Simulation summary

* Re2CdBa4O12 [R3m]: r2SCAN shifted to the HSE06 gap long-wavelength index of refraction 2.18, electronic dielectric constant 4.75, n(589 nm) 2.28, birefringence in the long-wavelength limit 0.033, birefringence at 589 nm 0.039, V-number 15
* ZrCu2S3 [P2_1/m]: r2SCAN+rVV10 shifted to the HSE06 gap long-wavelength index of refraction 2.90, electronic dielectric constant 8.44, n(589 nm) 3.49, birefringence in the long-wavelength limit 0.528, birefringence at 589 nm 0.651, optical absorption edge at 1 μm⁻¹ (direct transitions only) 1.42 eV
* LaCaTlCl6 [P-31c]: r2SCAN shifted to the HSE06 gap + spin-orbit coupling long-wavelength index of refraction 1.72, electronic dielectric constant 2.95, n(589 nm) 1.75, birefringence in the long-wavelength limit 0.026, birefringence at 589 nm 0.027, V-number 36
* BiK4F [Cmcm]: r2SCAN shifted to the HSE06 gap + spin-orbit coupling long-wavelength index of refraction 2.66, electronic dielectric constant 7.05, n(589 nm) 2.57, birefringence in the long-wavelength limit 0.092, birefringence at 589 nm 0.283, optical absorption edge at 1 μm⁻¹ (direct transitions only) 0.65 eV
* SrInIO6 [P-31c]: r2SCAN shifted to the HSE06 gap long-wavelength index of refraction 1.79, electronic dielectric constant 3.19, n(589 nm) 1.81, birefringence in the long-wavelength limit 0.044, birefringence at 589 nm 0.046, V-number 43
* C8H24FeN2Se10Sn4 [I-4]: r2SCAN+rVV10 shifted to the HSE06 gap long-wavelength index of refraction 2.16, electronic dielectric constant 4.66, n(589 nm) 2.50, birefringence in the long-wavelength limit 0.035, birefringence at 589 nm 0.103, optical absorption edge at 1 μm⁻¹ (direct transitions only) 2.06 eV
* ZrRb2SiO5 [Pnma]: r2SCAN shifted to the HSE06 gap long-wavelength index of refraction 1.81, electronic dielectric constant 3.26, n(589 nm) 1.83, birefringence in the long-wavelength limit 0.018, birefringence at 589 nm 0.020, V-number 42
* RbGdHgTe3 [Cmcm]: r2SCAN+rVV10 shifted to the HSE06 gap long-wavelength index of refraction 2.72, electronic dielectric constant 7.41, n(589 nm) 3.17, birefringence in the long-wavelength limit 0.228, birefringence at 589 nm 0.367, optical absorption edge at 1 μm⁻¹ (direct transitions only) 1.87 eV
* Rb2CuBr7 [I4/mmm]: r2SCAN+rVV10 shifted to the HSE06 gap long-wavelength index of refraction 2.86, electronic dielectric constant 8.20, birefringence in the long-wavelength limit 0.457, birefringence at 589 nm 2.174, optical absorption edge at 1 μm⁻¹ (direct transitions only) 1.11 eV
* C15H9NO4S [P-1]: r2SCAN+rVV10 shifted to the HSE06 gap long-wavelength index of refraction 1.88, electronic dielectric constant 3.52, n(589 nm) 1.95, birefringence in the long-wavelength limit 0.364, birefringence at 589 nm 0.426, V-number 14
* YGdBr6 [C2]: r2SCAN+rVV10 shifted to the HSE06 gap long-wavelength index of refraction 1.83, electronic dielectric constant 3.36, n(589 nm) 1.87, birefringence in the long-wavelength limit 0.028, birefringence at 589 nm 0.032, V-number 31
* RbAgB2Br8 [R-3]: r2SCAN+rVV10 shifted to the HSE06 gap long-wavelength index of refraction 1.89, electronic dielectric constant 3.57, n(589 nm) 1.93, birefringence in the long-wavelength limit 0.008, birefringence at 589 nm 0.008, V-number 34